Crystal, Symmetry, Case, Theory, Remark, Result, experiment
tetragonal N3 Nb1 Ti2, #139, -, PET-OMAD-S (machine-learned potential), -, C44 103.2 GPa; Poisson's ratio νH in the Hill approximation 0.263; polycrystalline longitudinal sound velocity 8.312 km s⁻¹; transverse sound velocity vt of the polycrystalline aggregate 4.712 km s⁻¹; elastic Debye temperature θD 730.5 K, -
rhombohedral As2 Ba1 O11 Sb2, #166, -, MACE-MPA-0 (machine-learned potential), -, C44 36.56 GPa; Poisson's ratio νH in the Hill approximation 0.272; polycrystalline longitudinal sound velocity 5.436 km s⁻¹; transverse sound velocity vt of the polycrystalline aggregate 3.041 km s⁻¹; elastic Debye temperature θD 396.9 K, -
rhombohedral Hg1 N1 S1 Y1, #166, -, PET-OMat-S+D3(BJ) (machine-learned potential), doubtful: the cell is unstable against strain in DFT, C44 8.04 GPa; Poisson's ratio νH in the Hill approximation 0.336, -
cubic Pb2 Rh1, #225, -, r2SCAN, -, C44 18.80 GPa; Poisson's ratio νH in the Hill approximation 0.372; polycrystalline longitudinal sound velocity 3.144 km s⁻¹; transverse sound velocity vt of the polycrystalline aggregate 1.421 km s⁻¹; elastic Debye temperature θD 164.9 K, -
cubic Cd1 Li2 Tl1, #216, -, PBEsol, -, C44 37.64 GPa; Poisson's ratio νH in the Hill approximation 0.290, -
cubic Fe4 Pd1 Pt1, #216, -, PBEsol, -, C44 114.1 GPa; largest atomic spin magnetic moment 2.262 μ_B; magnetocrystalline anisotropy energy E_MCA (positive favors an easy axis) 0.000 meV per atom; Ku 0.000 MJ/m³; orbital moment m_orb of the most strongly magnetic element 0.035 μ_B; Poisson's ratio νH in the Hill approximation 0.298, -
Sr6CSeCl6, P4/mmm, -, GAM, -, C44 13.72 GPa; Poisson's ratio νH in the Hill approximation 0.249; polycrystalline longitudinal sound velocity 4.263 km s⁻¹; transverse sound velocity vt of the polycrystalline aggregate 2.464 km s⁻¹; elastic Debye temperature θD 259.0 K, -
trigonal Al1 In3 P1 Sb3, #156, -, PET-MAD-S 1.6 (machine-learned potential), -, C44 19.51 GPa; Poisson's ratio νH in the Hill approximation 0.303; Vickers hardness (empirical model) 3.380 GPa; polycrystalline longitudinal sound velocity 3.926 km s⁻¹; transverse sound velocity vt of the polycrystalline aggregate 2.089 km s⁻¹; elastic Debye temperature θD 221.1 K, -
hexagonal Mo1 N2 Ta1, #187, -, PET-OMat-S (machine-learned potential), -, C44 160.9 GPa; Poisson's ratio νH in the Hill approximation 0.279; polycrystalline longitudinal sound velocity 7.062 km s⁻¹; transverse sound velocity vt of the polycrystalline aggregate 3.911 km s⁻¹; elastic Debye temperature θD 591.3 K, -
rhombohedral Br6 Li2 Na1 Sb1, #148, -, PET-OMat-S (machine-learned potential), -, C44 4.15 GPa; Poisson's ratio νH in the Hill approximation 0.277; polycrystalline longitudinal sound velocity 2.456 km s⁻¹; transverse sound velocity vt of the polycrystalline aggregate 1.364 km s⁻¹; elastic Debye temperature θD 145.6 K, -
cubic Au1 I1 Rb2, #225, -, PBEsol, -, C44 7.14 GPa; Poisson's ratio νH in the Hill approximation 0.266; polycrystalline longitudinal sound velocity 2.142 km s⁻¹; transverse sound velocity vt of the polycrystalline aggregate 1.210 km s⁻¹; elastic Debye temperature θD 119.8 K, -
tetragonal Co1 Ru1 Sc4, #123, -, SevenNet-0 (machine-learned potential), -, C44 13.09 GPa; Poisson's ratio νH in the Hill approximation 0.406; polycrystalline longitudinal sound velocity 4.243 km s⁻¹; transverse sound velocity vt of the polycrystalline aggregate 1.690 km s⁻¹; elastic Debye temperature θD 211.1 K, -
rhombohedral F6 Na3 Zn1, #146, -, PBEsol, -, C44 20.75 GPa; Poisson's ratio νH in the Hill approximation 0.326; polycrystalline longitudinal sound velocity 4.648 km s⁻¹; transverse sound velocity vt of the polycrystalline aggregate 2.362 km s⁻¹; elastic Debye temperature θD 335.4 K, -
rhombohedral Cs1 Rh1 S2, #166, -, PET-OMat-S (machine-learned potential), -, C44 29.02 GPa; Poisson's ratio νH in the Hill approximation 0.276; polycrystalline longitudinal sound velocity 4.319 km s⁻¹; transverse sound velocity vt of the polycrystalline aggregate 2.404 km s⁻¹; elastic Debye temperature θD 281.1 K, -
Sc3CoPd2, P4/mmm, -, SevenNet-0 (machine-learned potential), -, C44 21.82 GPa; Poisson's ratio νH in the Hill approximation 0.435; polycrystalline longitudinal sound velocity 4.589 km s⁻¹; transverse sound velocity vt of the polycrystalline aggregate 1.554 km s⁻¹; elastic Debye temperature θD 203.9 K, -
tetragonal Al1 Ca1 Mg1 Tl2, #119, -, MACE-MPA-0 (machine-learned potential), -, C44 9.46 GPa; Poisson's ratio νH in the Hill approximation 0.416, -
YCuAu4, R3m, -, PET-MAD-S 1.6 (machine-learned potential), -, C44 32.38 GPa; Poisson's ratio νH in the Hill approximation 0.385; polycrystalline longitudinal sound velocity 3.349 km s⁻¹; transverse sound velocity vt of the polycrystalline aggregate 1.447 km s⁻¹; elastic Debye temperature θD 183.8 K, -
cubic cesium, #229, -, optB86b-vdW, from a calculation that gave no moduli, C44 1.4 GPa; C66 1.4 GPa, "C44 = 1.48 GPa (bcc, single crystal, 78 K)"
ZrZnGa2, P4/mmm, -, PET-OMat-S (machine-learned potential), -, C44 51.77 GPa; Poisson's ratio νH in the Hill approximation 0.263; polycrystalline longitudinal sound velocity 4.856 km s⁻¹; transverse sound velocity vt of the polycrystalline aggregate 2.754 km s⁻¹; elastic Debye temperature θD 354.9 K, -
hexagonal Al3 As1 Sb2, #186, -, PET-OMat-S (machine-learned potential), -, C44 25.82 GPa; Poisson's ratio νH in the Hill approximation 0.258; Vickers hardness (empirical model) 4.607 GPa; polycrystalline longitudinal sound velocity 4.860 km s⁻¹; transverse sound velocity vt of the polycrystalline aggregate 2.777 km s⁻¹; elastic Debye temperature θD 302.8 K, -
tetragonal Co3 Mo1 Si2, #123, fixed MoRu₃Si₂ cell, SevenNet-l3i5 (machine-learned potential), -, C44 40.32 GPa; Poisson's ratio νH in the Hill approximation 0.374; polycrystalline longitudinal sound velocity 3.544 km s⁻¹; transverse sound velocity vt of the polycrystalline aggregate 1.591 km s⁻¹; elastic Debye temperature θD 224.5 K, -
InAl4P3As2, I-4m2, -, GFN1-xTB (tight binding), -, C44 12.35 GPa; Poisson's ratio νH in the Hill approximation 0.370; Vickers hardness (empirical model) 2.864 GPa; polycrystalline longitudinal sound velocity 5.182 km s⁻¹; transverse sound velocity vt of the polycrystalline aggregate 2.355 km s⁻¹; elastic Debye temperature θD 279.6 K, -
hexagonal Ga1 Ni1 Pt1 Zr1, #187, -, PET-OMat-S (machine-learned potential), -, C44 52.47 GPa; Poisson's ratio νH in the Hill approximation 0.343; polycrystalline longitudinal sound velocity 4.682 km s⁻¹; transverse sound velocity vt of the polycrystalline aggregate 2.290 km s⁻¹; elastic Debye temperature θD 302.4 K, -
hexagonal Mo2 Ni1 Pt3, #187, -, r2SCAN, -, C44 88.66 GPa; Poisson's ratio νH in the Hill approximation 0.384; polycrystalline longitudinal sound velocity 4.722 km s⁻¹; transverse sound velocity vt of the polycrystalline aggregate 2.052 km s⁻¹; elastic Debye temperature θD 282.5 K, -